Sr2NiIrO6 [Fm-3m]; r²SCAN; crystal density 7.18 g/cm³; cohesive energy 5.17 eV/atom
F₆GaSc [R3̄]; r²SCAN; crystal density 3.55 g/cm³; energy relative to competing phases -6 meV atom⁻¹; cohesive energy 5.10 eV/atom
Cl₉Eu [P1]; r2SCAN+rVV10; crystal density 2.83 g/cm³; energy relative to competing phases 65 meV atom⁻¹; cohesive energy 2.44 eV/atom; DOS(EF) 0.40 per eV per atom
BiAu3S3 [P-3m1]; r2SCAN+D4; crystal density 7.94 g/cm³; energy relative to competing phases 141 meV atom⁻¹